First-principles data

HfV2C2 [Immm] (lattice parameters set to TiV2C2 values) was studied in DFT-r2SCAN, where its mean distance to the nearest neighbour equals 2.025 Å and its mean distance from the Hf site to its 4 nearest neighbours equals 2.189 Å.